compound, space group, system, functional, result
Cu2BrCl, I-42d, -, DFT (r2SCAN), conduction-band density-of-states effective mass 0.24 mₑ; NC (300 K) 2.9e+18 cm⁻³; splitting between the lowest and second-lowest conduction bands 2.45 eV; mh* 1.6 mₑ; valence band DOS mass 3.6 mₑ; 300 K effective density of valence-band states NV 1.7e+20 cm⁻³
Os2MnCoSn8, P4212, 2 + 2 superlattice, SevenNet-0 (machine-learned potential), polycrystalline shear modulus in the Voigt-Reuss-Hill approximation 15.21 GPa; Hill-averaged Young's modulus 42.85 GPa; isotropic Poisson ratio (VRH) 0.408; polycrystalline longitudinal sound velocity 3.148 km s⁻¹; polycrystalline transverse sound velocity 1.239 km s⁻¹; ΘD (elastic) 153.6 K